HfMn$_{2}$Hg$_{3}$ (P4/mmm) by HSE06 -> D(E) averaged from about 0.4 eV below to about 0.4 eV above E$_{F}$ 0.461 states/eV per atom, maximum atom-resolved spin moment 4.609 Bohr magnetons
Zr$_{6}$Ag$_{3}$Al$_{2}$In (Cmmm) by r2SCAN -> D(E) averaged from about 0.4 eV below to about 0.4 eV above E$_{F}$ 0.729 states/eV per atom, Γ-point frequency of the computational cell's topmost phonon branch 291.5 cm^-1, excess enthalpy over a mechanical mixture of P4/mmm Zr$_{2}$AgAl and P4/mmm Zr$_{2}$AgIn 8.777 meV per atom